When Ba3Mg4Ag2 (space group C2/m) is calculated with r2SCAN meta-GGA, the unscreened plasma energy of free electrons is 2.90 eV, the least unscreened plasma energy over polarisations is 2.38 eV, the lowest plasmon is 8.12 eV, the plasmonic quality −ε1/ε2 at 633 nm is 0.91, the sunlight absorbed by an opaque piece is 34 % and the daylight through a 10 nm film is 42 %. We ran r2SCAN meta-GGA on RhPdAl₂ (space group No. 123) and found that its unscreened plasma energy of free electrons is 5.93 eV, its least unscreened plasma energy over polarisations is 5.07 eV, its lowest plasmon is 19.52 eV, its plasmonic quality −ε1/ε2 at 633 nm is 0.55, its sunlight absorbed by an opaque piece is 37 % and its daylight through a 10 nm film is 51 %. We ran r2SCAN meta-GGA on Mg₄Au₂Ga (space group No. 166) and found that its unscreened plasma energy of free electrons is 6.35 eV, its least unscreened plasma energy over polarisations is 5.60 eV, its lowest plasmon is 11.02 eV, its plasmonic quality −ε1/ε2 at 633 nm is 1.2, its sunlight absorbed by an opaque piece is 21 % and its daylight through a 10 nm film is 20 %. We ran r2SCAN meta-GGA on MgAgAu₂ (space group No. 59) and found that its unscreened plasma energy of free electrons is 7.64 eV, its least unscreened plasma energy over polarisations is 7.20 eV, its plasmonic quality −ε1/ε2 at 633 nm is 2.7, its sunlight absorbed by an opaque piece is 16 %, its daylight through a 10 nm film is 37 % and its width of hyperbolic range is 0.00 eV. We ran r2SCAN meta-GGA on ScZr₂NbO (space group No. 123) and found that its unscreened plasma energy of free electrons is 4.50 eV, its lowest plasmon is 8.71 eV, its plasmonic quality −ε1/ε2 at 633 nm is 0.25, its sunlight absorbed by an opaque piece is 38 %, its daylight through a 10 nm film is 21 % and its width of hyperbolic range is 0.00 eV. We ran r2SCAN meta-GGA on IrSn₄ (space group No. 142) and found that its unscreened plasma energy of free electrons is 3.93 eV, its least unscreened plasma energy over polarisations is 3.55 eV, its lowest plasmon is 15.17 eV, its sunlight absorbed by an opaque piece is 40 %, its daylight through a 10 nm film is 15 % and its width of hyperbolic range is 0.00 eV. We ran r2SCAN meta-GGA on Ba₂Pd₄GaGe₃ (space group No. 115) and found that its unscreened plasma energy of free electrons is 4.20 eV, its least unscreened plasma energy over polarisations is 3.11 eV, its lowest plasmon is 12.11 eV, its plasmonic quality −ε1/ε2 at 633 nm is 0.84, its sunlight absorbed by an opaque piece is 35 % and its daylight through a 10 nm film is 40 %. When Y₆MgTe₈ (space group No. 225) is calculated with r2SCAN+rVV10, the unscreened plasma energy of free electrons is 3.95 eV, the lowest plasmon is 15.78 eV, the sunlight absorbed by an opaque piece is 63 %, the daylight through a 10 nm film is 87 % and the mean interband ε2 from 800 to 2500 nm is 2.9. We ran r2SCAN meta-GGA on TaNbNiRh (space group No. 99) and found that its unscreened plasma energy of free electrons is 4.03 eV, its least unscreened plasma energy over polarisations is 3.36 eV, its lowest plasmon is 15.89 eV, its sunlight absorbed by an opaque piece is 39 %, its daylight through a 10 nm film is 16 % and its width of hyperbolic range is 0.00 eV. When Mg₂In₉Ga (space group No. 123) is calculated with r2SCAN meta-GGA, the unscreened plasma energy of free electrons is 7.79 eV, the least unscreened plasma energy over polarisations is 7.47 eV, the lowest plasmon is 11.40 eV, the plasmonic quality −ε1/ε2 at 633 nm is 3.0, the sunlight absorbed by an opaque piece is 9 % and the daylight through a 10 nm film is 14 %. We ran r2SCAN meta-GGA on RhIr₄Al₅ (space group No. 123) and found that its unscreened plasma energy of free electrons is 4.15 eV, its least unscreened plasma energy over polarisations is 3.98 eV, its lowest plasmon is 21.39 eV, its sunlight absorbed by an opaque piece is 49 %, its daylight through a 10 nm film is 33 % and its width of hyperbolic range is 0.00 eV. We ran r2SCAN meta-GGA on Ba₃Pd₄Al₇ (space group No. 12) and found that its unscreened plasma energy of free electrons is 3.28 eV, its least unscreened plasma energy over polarisations is 2.11 eV, its lowest plasmon is 11.51 eV, its plasmonic quality −ε1/ε2 at 633 nm is 0.51, its sunlight absorbed by an opaque piece is 41 % and its daylight through a 10 nm film is 42 %. We ran r2SCAN meta-GGA on Y2AsSe (space group R-3m) and found that its unscreened plasma energy of free electrons is 4.83 eV, its least unscreened plasma energy over polarisations is 4.52 eV, its lowest plasmon is 1.70 eV, its width of clear window above plasmon is 0.40 eV, its sunlight absorbed by an opaque piece is 53 % and its daylight through a 10 nm film is 77 %. When Sc4NiRu2In (space group R-3m) is calculated with r2SCAN meta-GGA, the unscreened plasma energy of free electrons is 3.87 eV, the least unscreened plasma energy over polarisations is 3.66 eV, the lowest plasmon is 13.53 eV, the sunlight absorbed by an opaque piece is 43 %, the daylight through a 10 nm film is 36 % and the width of hyperbolic range is 0.00 eV. We ran r2SCAN meta-GGA on Zr5C3N2 (space group R-3m) and found that its unscreened plasma energy of free electrons is 5.61 eV, its least unscreened plasma energy over polarisations is 4.60 eV, its lowest plasmon is 15.44 eV, its sunlight absorbed by an opaque piece is 49 %, its daylight through a 10 nm film is 63 % and its width of hyperbolic range is 0.00 eV. When Au2In3Ga9 (space group Immm) is calculated with r2SCAN meta-GGA, the unscreened plasma energy of free electrons is 6.02 eV, the least unscreened plasma energy over polarisations is 5.58 eV, the lowest plasmon is 13.17 eV, the plasmonic quality −ε1/ε2 at 633 nm is 0.94, the sunlight absorbed by an opaque piece is 19 % and the daylight through a 10 nm film is 10 %.